Crystal	Symmetry	Method	Result
NaMgSb	#216	r2SCAN	volume of the conventional unit cell (12 atoms) 334.0 Å³
Mg6As3P	#166	PBEsol	unit-cell volume (hexagonal axes) 686.4 Å³; number of formula units Z 3
PtCu3	Pm-3m	EAM (force field)	unit cell volume 47.20 Å³; number of atoms in the cell 4; volume per atom 11.80 Å³
ordered Rb0.5Li0.5Cl	#63	r2SCAN	cell volume V 428.5 Å³; number of atoms in the cell 16
W2Mo5	C2/m	SevenNet-l3i5 (machine-learned potential)	unit cell volume 224.4 Å³; number of formula units Z 2; volume per atom 16.03 Å³
C11b NbSi2	#139	PET-MAD-S 1.6 (machine-learned potential)	unit cell volume 87.33 Å³; number of atoms in the cell 6
SrBeN3	#127	PBE	cell volume 269.8 Å³; number of atoms in the cell 20
CsAgSeF6	#149	PBEsol	cell volume 190.2 Å³; number of formula units Z 1